Simulation summary

When CsAlSeS [Ama2] is calculated with TPSSh (remark: doubtful: it includes the strain energy of another functional's geometry), the mixing enthalpy with respect to Ama2 CsAlS$_2$ and Ama2 CsAlSe$_2$ is -5.566 meV per atom.